Calculations on Cd2RaSb2 [P-3m1] with HSE06 yield a calculated E_g^dir of 0.51 eV, a calculated fundamental gap including spin–orbit effects of 0.24 eV and a calculated minimum direct band gap with spin-orbit coupling of 0.28 eV.